At the r²SCAN+rVV10 level, ScNb<sub>4</sub>Te<sub>8</sub> (P6<sub>3</sub>/mmc) shows a computed band gap of 0.00 eV.